InPdNi2Sc4 (space group R-3m) was studied in r2SCAN, where its volume-specific absorption cross-section σ_abs/V of a small sphere in H₂O (400–700 nm) equals 19 μm²/μm³ and its volume-specific absorption cross-section σ_abs/V of a small sphere in H₂O (700–1350 nm) equals 11 μm²/μm³. VCaSi2O6 (space group C2/c) was studied in r²SCAN+U, where its net spin moment equals 0.00 μB per atom. rock-salt CsH (space group Fm-3m) was studied in LDA, where its isotropic modulus of rigidity equals 7.99 GPa, its Young's modulus (isotropic average) equals 19.6 GPa, its aggregate Poisson's ratio equals 0.227, its C11 equals 33.7 GPa, its C12 equals 1.1 GPa and its C13 equals 1.1 GPa. Within r²SCAN+rVV10, GeSiSe3 (space group P-31m) is found to have a shear modulus of 16.4 GPa, a Young's modulus of elasticity of 42.4 GPa, a Poisson ratio of 0.30, a calculated density of 4.80 g/cm^3, a bulk modulus B of 30.3 GPa and a universal anisotropy index (5G_V/G_R + K_V/K_R − 6) of 5.0. P63mc PbI2(0001) on Cmcm TlI(010) was studied in r²SCAN+rVV10, where its work of separation equals 0.205 J/m^2, its shortest interfacial contact distance equals 3.74 Å and its interface dipole Δ equals -0.0295 eV. SnAg2Ca8 (space group C2/m) was studied in r2SCAN, where its unscreened plasma energy of the conduction electrons equals 2.30 eV, its lowest of the three principal unscreened plasma energies equals 1.97 eV, its lowest plasmon energy ħω_pl equals 10.20 eV, its plasmonic quality factor −ε_1/ε_2 at 633 nm equals 0.73, its solar absorptance α_s (opaque) equals 38 % and its visible light transmittance of a 10 nm film equals 43 %. HgNaSb (space group F-43m) was studied in r²SCAN+rVV10, where its calculated density equals 7.23 g/cm^3, its decomposition energy (negative if stable) equals 26 meV/atom, its E_coh per atom equals 1.87 eV/atom and its N(E_F) equals 0.05 per eV per atom. ZnRh2MnSb (space group P4/nmm) was studied in r2SCAN, where its enthalpy of formation equals -0.47 eV/atom.